First-principles data

* CsNpBS4 (P2_1/m, monoclinic): r2SCAN shifted to the HSE06 gap static refractive index n(0) 2.47, ε∞ 6.12, index of refraction n for 589 nm light 2.57, long-wavelength birefringence 0.297, Δn(589 nm) 0.508, direct absorption edge (α = 1 μm⁻¹) 1.63 eV
* Cs3La2TbSe6 (C2/m, monoclinic): r2SCAN+rVV10 shifted to the HSE06 gap static refractive index n(0) 2.25, ε∞ 5.06, index of refraction n for 589 nm light 2.39, long-wavelength birefringence 0.083, Δn(589 nm) 0.114, νd 11
* Ba2CaPbSe4 (P2/m, monoclinic): r2SCAN+rVV10 shifted to the HSE06 gap static refractive index n(0) 2.50, ε∞ 6.26, index of refraction n for 589 nm light 2.71, long-wavelength birefringence 0.045, Δn(589 nm) 0.066, νd 9.1
* Ca3SnH2 (Cmcm, orthorhombic): r2SCAN shifted to the HSE06 gap static refractive index n(0) 3.38, ε∞ 11.4, index of refraction n for 589 nm light 3.49, long-wavelength birefringence 0.243, Δn(589 nm) 0.599, direct absorption edge (α = 1 μm⁻¹) 1.23 eV
* BaMg2Ga2N4 (Cm): r2SCAN shifted to the HSE06 gap static refractive index n(0) 2.31, ε∞ 5.35, index of refraction n for 589 nm light 2.42, long-wavelength birefringence 0.029, Δn(589 nm) 0.036, νd 16
* MgAl(HPO4)(PO4)·2H2O (P21): r2SCAN shifted to the HSE06 gap static refractive index n(0) 1.53, ε∞ 2.35, index of refraction n for 589 nm light 1.54, long-wavelength birefringence 0.027, Δn(589 nm) 0.027, νd 90
* Li4Ag3CaF12 (Im-3, cubic): r2SCAN shifted to the HSE06 gap static refractive index n(0) 1.67, ε∞ 2.80, index of refraction n for 589 nm light 1.71, νd 23, direct absorption edge (α = 1 μm⁻¹) 3.69 eV, theoretical blueshift of the absorption onset from the bandgap 0.55 eV
* C12H14N4NiO6 (P-1): r2SCAN+rVV10 shifted to the HSE06 gap static refractive index n(0) 1.72, ε∞ 2.97, index of refraction n for 589 nm light 1.76, long-wavelength birefringence 0.383, Δn(589 nm) 0.421, νd 27
* K2Cu2MnBr6 (C2/m, monoclinic): r2SCAN+U+rVV10 shifted to the HSE06 gap static refractive index n(0) 1.88, ε∞ 3.55, index of refraction n for 589 nm light 1.95, long-wavelength birefringence 0.066, Δn(589 nm) 0.071, νd 18
* Ra2VS4 (P2_1/m, monoclinic): r2SCAN+rVV10 shifted to the HSE06 gap static refractive index n(0) 2.25, ε∞ 5.05, index of refraction n for 589 nm light 2.34, long-wavelength birefringence 0.098, Δn(589 nm) 0.151, direct absorption edge (α = 1 μm⁻¹) 1.97 eV
* Na3HF2 (Immm, orthorhombic): r2SCAN shifted to the HSE06 gap static refractive index n(0) 1.42, ε∞ 2.02, index of refraction n for 589 nm light 1.44, long-wavelength birefringence 0.013, Δn(589 nm) 0.015, νd 42
* SrCaW2O8 (I-4m2, tetragonal): r2SCAN shifted to the HSE06 gap static refractive index n(0) 1.83, ε∞ 3.35, index of refraction n for 589 nm light 1.86, long-wavelength birefringence 0.083, Δn(589 nm) 0.088, νd 41